{"compound": "MoCoGaC", "space_group": "P-6m2, hexagonal", "method": "r2SCAN+rVV10", "cell volume V (8 atoms) [Å³]": 93.55}
{"compound": "Sn (tin)", "space_group": "R-3, rhombohedral", "method": "GGA-PBEsol", "unit-cell volume (hexagonal axes, 24 atoms) [Å³]": 724.7}
{"compound": "KLaTi2O6", "space_group": "Imm2, orthorhombic", "method": "HSE", "unit-cell volume [Å³]": 236.0, "number of atoms in the cell": 20}
{"compound": "BaCo2Sn2", "space_group": "I4/mmm, tetragonal", "method": "GGA-PBEsol", "cell volume [Å³]": 220.1, "number of atoms in the cell": 10}
{"compound": "NaTaO3", "space_group": "Amm2", "method": "LDA", "cell volume V [Å³]": 120.1, "number of atoms in the cell": 10}
{"compound": "RhPb4", "space_group": "I422", "method": "r²SCAN", "cell volume V (10 atoms) [Å³]": 264.8}
{"compound": "SrY4Se5", "space_group": "R-3m, rhombohedral", "method": "r2SCAN+rVV10", "volume of the unit cell (hexagonal axes, Z = 3) [Å³]": 741.9}
{"compound": "V6CN2", "space_group": "P312, trigonal", "method": "PET-OMAD-S (machine-learned potential)", "cell volume [Å³]": 92.54, "number of atoms in the cell": 9}
{"compound": "Mg2CdSc6In3", "space_group": "C2/m", "method": "r²SCAN", "unit cell volume (Z = 2) [Å³]": 535.7}
{"compound": "YAlPAs", "space_group": "R3m", "method": "GGA-PBEsol", "cell volume (hexagonal axes, 12 atoms) [Å³]": 317.6, "volume per atom [Å³]": 26.46}
{"compound": "ZrGeO4 (zirconium germanate)", "space_group": "I-4m2, tetragonal", "method": "PET-OMat-S (machine-learned potential)", "volume of the conventional unit cell [Å³]": 153.8, "number of atoms in the cell": 12}
{"compound": "YPtAs", "space_group": "P63/mmc, hexagonal", "method": "r²SCAN", "cell volume (Z = 2) [Å³]": 121.9}